First-principles data

According to DFT-r2SCAN, Cu2HgGeSeS3 (Cm) has a m_e* at 23° from the ab-plane normal of 0.079 mₑ, a m_e* at 23° from a of 0.093 mₑ and a b-axis electron effective mass of 0.099 mₑ.
According to DFT-r2SCAN, Na2InO2F (Pmmn) has a m_e*[100] of 0.33 mₑ, a b-axis electron effective mass of 0.42 mₑ and an electron effective mass along c of 0.81 mₑ.
At the r2SCAN+rVV10 level, Rb2Cd2Te2Se (C2/m) shows a b-axis electron effective mass of 0.20 mₑ, an effective mass of conduction electrons along a direction inclined 9° to the reciprocal lattice vector a* of 0.25 mₑ and an electron m* at 9° relative to the c axis of 0.44 mₑ.
At the r2SCAN+rVV10 level, KCdCl2F (P2_1/m) shows a b-axis electron effective mass of 0.40 mₑ, an electron mass 4° off the [10−1] direction of 0.54 mₑ and an electron mass 3° off the [101] direction of 0.58 mₑ.